Computed values

[r²SCAN] AuInSn (C2/m): unit cell volume = 287.3 Å³, number of atoms in the cell = 12
[B3LYP] Y4In3Ga(AsO4)8 (I-42m): unit cell volume = 1230 Å³, number of formula units Z = 2